Calculated properties

PBE predicts that hcp Hf (P6₃/mmc) (under 4 GPa pressure) (remark: without LO-TO splitting) has a highest Γ-point phonon frequency of 109 cm^-1. r²SCAN+D4 predicts that (SCl₂)(POCl₃) (P1̄) has a ΔE vs. competing phases of 38 meV per atom. EAM (force field) predicts that Mo₃Cu (Pm3̄m) has a V/N of 16.2 Å^3/atom. r2SCAN gives K₂Zn₂Be₂Si₃O₁₁ (Imma) a ΔEf of -2.65 eV per atom.